DFT results

[PET-MAD-S 1.6 (machine-learned potential)] Pb4SSe2Te in P4/mmm: lowest zone-centre optic mode frequency (negative when imaginary) = -68.91 cm-1
[PBEsol] GaNaFr2Cl5F in I4mm, +1.8% shear strain between [110] and [001]: lowest zone-centre optic mode frequency (negative when imaginary) = 23.01 cm-1, ⟨ε_∞⟩ = 3.073, n_∞ (orientational average) = 1.753
[r2SCAN] Cd2Zn2Se3Te in Pm: lowest zone-centre optic mode frequency (negative when imaginary) = 26.28 cm-1
[PET-OMAD-S (machine-learned potential)] CaCsSbBr6 in P312: lowest zone-centre optic mode frequency (negative when imaginary) = 17.50 cm-1
[r2SCAN] CuCsSe in Cmcm, +1.2% uniaxial strain along [100]: lowest zone-centre optic mode frequency (negative when imaginary) = 21.98 cm-1, ⟨ε_∞⟩ = 4.020, n_∞ (orientational average) = 2.005
[r2SCAN] SnCu3 in P63/mmc, +3% biaxial strain in the (11-20) plane, other dimensions held: lowest zone-centre optic mode frequency (negative when imaginary) = 81.47 cm-1
[LDA] Ca2SeH2 in I4/mmm: lowest zone-centre optic mode frequency (negative when imaginary) = 134.1 cm-1
[HSE06+D3(BJ)] Hf3Se2 in I4/mmm, +1.5% uniaxial strain along [110], other dimensions held: lowest zone-centre optic mode frequency (negative when imaginary) = 79.64 cm-1
[HSE06] Cd5Se3Te2 in Imm2: lowest zone-centre optic mode frequency (negative when imaginary) = 32.70 cm-1
[r2SCAN] Ag4Cd in Immm, on the lattice of Ag4Zn: lowest zone-centre optic mode frequency (negative when imaginary) = 62.22 cm-1
[HSE06] stannite CdCu2SiTe4: lowest zone-centre optic mode frequency (negative when imaginary) = 45.03 cm-1
[SevenNet-l3i5 (machine-learned potential)] Ta2Cr2C3 in C2/m, +3% biaxial strain in the (010) plane: lowest zone-centre optic mode frequency (negative when imaginary) = 78.73 cm-1
[MACE-MPA-0 (machine-learned potential)] Cu2MoTi5 in I4/mmm: lowest zone-centre optic mode frequency (negative when imaginary) = 48.42 cm-1
[HSE06] CoZn5 in R32: lowest zone-centre optic mode frequency (negative when imaginary) = 99.59 cm-1
[PET-OMAD-S (machine-learned potential)] CdAg2GeS2Se2 in Fmm2: lowest zone-centre optic mode frequency (negative when imaginary) = 30.25 cm-1, orientation-averaged phonon thermal conductivity at 300 K = 0.619 W/(m K), average lattice thermal conductivity of the isotopically pure crystal at 300 K = 0.622 W/(m K)
[HSE06+D3] HgPtCl6 in C2/m: lowest zone-centre optic mode frequency (negative when imaginary) = 33.16 cm-1